DFT results

tetragonal Ca2InNPd (P4/mmm, #123) | PBEsol+DMFT | electronic heat capacity coefficient γ: 5.490 mJ/(mol K²)
orthorhombic AsGe2La4Ni4P (Imm2, #44), under uniaxial strain of +0.8% in the [010] direction | PBEsol+DMFT | electronic heat capacity coefficient γ: 17.06 mJ/(mol K²)
rhombohedral O2SiV (R-3m, #166) | PBEsol+DMFT | electronic heat capacity coefficient γ: 11.872 mJ/(mol K²)
orthorhombic Co2LaSi2 (Fmmm, #69) | PBEsol+DMFT | electronic heat capacity coefficient γ: 9.110 mJ/(mol K²)